Calculated properties

scheelite lanthanum orthoniobate by r2SCAN (remark: with a line 86% as strong at 324 cm⁻¹) -> Raman shift of the strongest line from 120 to 400 cm⁻¹ 305 cm-1
ZnIBr (space group No. 12), window: 120 400 by r2SCAN -> Raman shift of the strongest line from 120 to 400 cm⁻¹ 157 cm-1, scattering efficiency S of the strongest band at Raman shifts from 120 to 400 cm⁻¹ 355.4 10⁻⁹ per cm and steradian, combined scattering efficiency of all Raman peaks from 120 to 400 cm⁻¹ (longitudinal optical phonons omitted) 380.2 10⁻⁹ per cm and steradian, integrated intensity of the dominant Raman line in the 120 to 400 cm⁻¹ window normalised to the sum over all lines above 50 cm⁻¹ (LO lines excluded) 34 %, ω<sub>max</sub>(Γ) without LO-TO splitting 237 cm-1
Nb<sub>3</sub>TiNa<sub>5</sub>O<sub>12</sub> (space group No. 143) by r2SCAN (remark: with a line 86% as strong at 133 cm⁻¹) -> Raman shift of the strongest line from 120 to 400 cm⁻¹ 195 cm-1
corundum-type Nb<sub>2</sub>Mg<sub>4</sub>O<sub>9</sub>, window: 120 400 by r2SCAN -> Raman shift of the strongest line from 120 to 400 cm⁻¹ 146 cm-1, scattering efficiency S of the strongest band at Raman shifts from 120 to 400 cm⁻¹ 63.3 10⁻⁹ per cm and steradian, combined scattering efficiency of all Raman peaks from 120 to 400 cm⁻¹ (longitudinal optical phonons omitted) 200.5 10⁻⁹ per cm and steradian, peak area of the strongest Raman mode in the 120–400 cm⁻¹ region normalized to the area of the entire spectrum 13 %, ω<sub>max</sub>(Γ) without LO-TO splitting 807 cm-1
Sb3AsO6 (space group P-1), window: 120 400 by r2SCAN -> Raman shift of the strongest line from 120 to 400 cm⁻¹ 370 cm-1, scattering efficiency S of the strongest band at Raman shifts from 120 to 400 cm⁻¹ 597.0 10⁻⁹ per cm and steradian, combined scattering efficiency of all Raman peaks from 120 to 400 cm⁻¹ (longitudinal optical phonons omitted) 997.0 10⁻⁹ per cm and steradian, peak area of the strongest Raman mode in the 120–400 cm⁻¹ region normalized to the area of the entire spectrum 30 %, ω<sub>max</sub>(Γ) without LO-TO splitting 816 cm-1